Simulation summary

At the hybrid DFT (HSE06) level, Br2SeSn2 (No. 166) shows a theoretical bandgap energy of 1.23 eV.

At the DFT (r2SCAN) level, Ba2InSbO6 (Fm-3m) shows an elastic modulus c11 of 266 GPa, an elastic modulus c12 of 91.3 GPa and an elastic modulus c44 of 92.0 GPa.